Simulation summary

## hexagonal Nb2Fe3Rh [P63/mmc]
r2SCAN results
distance between nearest iron atoms: 2.36 Å
shortest Fe–Rh bond length: 2.51 Å
shortest Nb–Fe bond length: 2.85 Å

## triclinic C13H10BrN5O8 [P1]
r2SCAN+rVV10 results
shortest H–N bond length: 1.02 Å
shortest C–H bond length: 1.08 Å
shortest O–N bond length: 1.23 Å
shortest C–O bond length: 1.24 Å
distance between nearest carbon atoms: 1.37 Å
shortest C–Br bond length: 1.88 Å

## orthorhombic MgGa4 [Imma]
r2SCAN results
distance between nearest gallium atoms: 2.69 Å
shortest Mg–Ga bond length: 2.84 Å

## Li2Y5In9 [P4/nmm]
r2SCAN results
distance between nearest lithium atoms: 2.76 Å
shortest Li–In bond length: 2.77 Å
distance between nearest indium atoms: 2.98 Å
shortest Y–In bond length: 3.10 Å

## tetragonal Pd2Hg5 [P4/mbm]
r2SCAN results
shortest Pd–Hg bond length: 2.90 Å

## monoclinic BaCeCrN4 [P21/m]
r2SCAN results
shortest Cr–N bond length: 1.69 Å
shortest Ce–N bond length: 2.36 Å
shortest Ba–N bond length: 2.80 Å

## cubic Cs2PbCdBr6 [Fm-3m]
r2SCAN+rVV10 results
shortest Cd–Br bond length: 2.74 Å
shortest Pb–Br bond length: 2.94 Å
shortest Cs–Br bond length: 4.02 Å

## monoclinic Ag3Au3Sn2 [C2/m]
r2SCAN results
distance between nearest silver atoms: 2.75 Å
shortest Au–Sn bond length: 2.86 Å
distance between nearest gold atoms: 2.89 Å

## tetragonal La4SnAs2 [I-42d]
r2SCAN+rVV10 results
shortest La–As bond length: 3.03 Å
shortest La–Sn bond length: 3.21 Å

## triclinic Nb(HPO3)2 [P-1]
r2SCAN+rVV10 results
shortest H–P bond length: 1.39 Å
shortest P–O bond length: 1.52 Å
shortest Nb–O bond length: 1.98 Å

## monoclinic IrPdZn4 [C2/m]
r2SCAN results
shortest Ir–Zn bond length: 2.63 Å
shortest Pd–Zn bond length: 2.67 Å

## monoclinic Mg8Rh2Ir [C2/m]
r2SCAN results
shortest Mg–Rh bond length: 2.64 Å
shortest Mg–Ir bond length: 2.72 Å
distance between nearest magnesium atoms: 2.78 Å

## monoclinic C7H4Ag2O6S [C2/c]
r2SCAN+rVV10 results
shortest H–O bond length: 0.99 Å
shortest H–C bond length: 1.08 Å
shortest C–O bond length: 1.25 Å
distance between nearest carbon atoms: 1.38 Å
shortest O–S bond length: 1.46 Å
shortest Ag–O bond length: 2.19 Å

## Nb2Co3Ir [P63/mmc]
r2SCAN results
distance between nearest cobalt atoms: 2.31 Å
shortest Co–Ir bond length: 2.51 Å
shortest Nb–Co bond length: 2.80 Å

## orthorhombic HoPtGa [Pnma]
r2SCAN results
shortest Pt–Ga bond length: 2.58 Å
shortest Ho–Pt bond length: 2.89 Å

## orthorhombic Sc2Rh2In [Immm]
r2SCAN results
distance between nearest rhodium atoms: 2.60 Å
shortest Rh–In bond length: 2.69 Å
shortest Sc–Rh bond length: 2.69 Å

## Sr4Ti4O11 [Amm2]
r2SCAN+U results
shortest Ti–O bond length: 1.89 Å
shortest Sr–O bond length: 2.62 Å

## triclinic CuNi2Br6 [P-1]
r2SCAN+U+rVV10 results
shortest Cu–Br bond length: 2.42 Å
shortest Ni–Br bond length: 2.52 Å

## tetragonal Ba2ZrWO6 [I4/mmm]
r2SCAN+U results
shortest W–O bond length: 2.02 Å
shortest Zr–O bond length: 2.09 Å
shortest Ba–O bond length: 2.91 Å

## orthorhombic Rb(H2Se)(SeH) [Cmc21]
r2SCAN+rVV10 results
shortest H–Se bond length: 1.48 Å
shortest Rb–Se bond length: 3.52 Å

## orthorhombic CePdZn [Pnma]
r2SCAN results
shortest Pd–Zn bond length: 2.68 Å
shortest Ce–Pd bond length: 2.92 Å

## Na2SnTeS4 [I-4]
r2SCAN+rVV10 results
shortest Sn–S bond length: 2.42 Å
shortest Te–S bond length: 2.70 Å
shortest Na–S bond length: 2.75 Å

## tetragonal Sr2MgPd3Sb4 [P-4m2]
r2SCAN results
shortest Pd–Sb bond length: 2.67 Å
shortest Mg–Sb bond length: 2.82 Å
shortest Sr–Sb bond length: 3.51 Å

## CaCu2Al2 [I4/mmm]
r2SCAN results
distance between nearest copper atoms: 2.47 Å
shortest Cu–Al bond length: 2.49 Å
shortest Ca–Cu bond length: 3.14 Å